Calculated properties

* Ca2GaSbN4 (space group Pmn21): DFT-HSE06 volume of the conventional unit cell (Z = 2) 244.2 Å³, volume per atom 15.26 Å³
* Co (space group Fm-3m): DFT-PBEsol volume of the conventional unit cell 41.99 Å³, number of atoms in the cell 4, volume per atom 10.50 Å³
* Hf₂TaC₂N (space group I4mm): DFT-r2SCAN volume of the conventional unit cell (12 atoms) 140.6 Å³
* Ba₂Mg₆Si₃ (space group P6̄2m): SevenNet-l3i5 (machine-learned potential) volume of the conventional unit cell 291.3 Å³, number of formula units Z 1